crystal; symmetry; system; functional; remark; result
HfZrO4; Pc; Ta on Hf's site next to Y on Zr's site, an ordered alloy; HSE06 hybrid DFT; "some electrons of Ta_Hf–Y_Zr(-5) may be the host's own; Ta_Hf–Y_Zr(-5) may not be converged"; net spin moment (charge -5) 1 μB
rhombohedral Ba4NiO6; R-3c; T = 600 K; r²SCAN+U; -; "median free path (heat carriers) 12 nm; median speed (heat carriers) 2.2 km/s; median lifetime (heat carriers) 5.2 ps"
Tl3Y3SnS8; R-3m; -; r²SCAN+SOC; -; "valence spin splitting 0.00 meV; valence spin splitting coefficient α 0.00 eV Å; conduction spin splitting 0.00 meV; conduction spin splitting coefficient α 0.00 eV Å"
olivine-type Mg2SiS4; -; V_S center, Wyckoff position 8d at (0.17, 0.52, 0.25), chemical potential limit that minimizes the defect formation energy; r²SCAN with HSE06 band edges; further charges may be stable; formation energy with Fermi level in mid gap 2.06 eV
Hf2ZrN4; Cmcm; -; HSE06 hybrid DFT; -; "computed least direct gap 1.00 eV; computed band gap with spin-orbit coupling 0.74 eV; computed least direct gap with spin-orbit coupling 1.00 eV"
C14 ZrV2; -; (10-10) slab, film 13.4 angstroms in thickness; r2SCAN meta-GGA; -; work function 3.59 eV
rhombohedral La2RuZn3; R-3m; -; r2SCAN meta-GGA; -; volume 19.8 Å³ per atom
tetragonal HfSiAs; P4/nmm; compare: mixture; BEEF-vdW; -; "formation energy in BEEF-vdW -0.637 eV per atom; spread of the formation energy over BEEF-vdW's ensemble 0.142 eV per atom; spread of the energy above the mixture of its competing phases 108 meV per atom; share of the ensemble in which it lies below the mixture of its competing phases 60 %"